First-principles data

| formula | space group | case | method | remark | result |
|---|---|---|---|---|---|
| Si5O(PO4)6 | R-3 | neutral P vacancy defect, in the phosphorus-rich limit | DFT-r2SCAN | - | defect formation enthalpy ΔH_f 13.19 eV |
| BaTb2NiO5 | Immm | - | r²SCAN+U | - | ΔE to next VB (same spin) 0.33 eV |
| TaIrTe4 | Pmn21 | - | DFT-HSE06 | - | calculated energy gap including spin-orbit interaction 0.00 eV |
| SrCuScTe3 | Cmcm | - | DFT-r2SCAN | - | ΔH_f -1.30 eV per atom |
| Te | Pm-3m | Se substituting for Te, 1 in 64 | DFT (LDA) | doubtful: it includes the strain energy of another functional's geometry | substitutional energy 0.19 eV |
| hexagonal GaN(11-20) deposited on Al6Ge5(10-11) | - | - | r²SCAN+rVV10 | - | work of separation 1.98 J m⁻²; shortest interfacial contact distance 1.85 angstrom; interface dipole potential 0.0712 eV |
| SrAg2InSe4 | I-42m | - | r²SCAN+rVV10 | - | shear modulus 19.7 GPa; Young's modulus E 52.2 GPa; Poisson's coefficient ν 0.33; density 5.97 g/cm^3; bulk modulus −V(∂P/∂V) 46.6 GPa; elastic anisotropy (universal index) 0.82 |
| YHfCo4 | F-43m | - | DFT-r2SCAN | - | Fermi-level density of states g(E_F) in the presence of SOC 0.79 per eV per atom; E_coh with spin-orbit coupling 4.90 eV per atom |
| PaCuGe | P-6m2 | - | DFT-r2SCAN | - | electronic density of states at the Fermi level N(E_F) 0.37 per eV per atom |
| HfN | P63/mmc | - | DFT-r2SCAN | - | Hf-5d N(E_F) per eV per Hf atom 0.34; N-2p N(E_F) per eV per N atom 0.072 |
| KSrBi | F-43m | - | PET-OMat-S (machine-learned potential) | - | softest optical mode frequency at q = 0 (negative if unstable) 86.65 cm⁻¹; mean κ_lat (T = 300 K) 1.821 W/m·K; isotopically pure lattice thermal conductivity κ_pure at 300 K, averaged over x, y and z 1.825 W/m·K |
| Zn3SiGe2P6 | C2 | - | PET-OMat-S (machine-learned potential) | - | softest optical mode frequency at q = 0 (negative if unstable) 100.2 cm⁻¹ |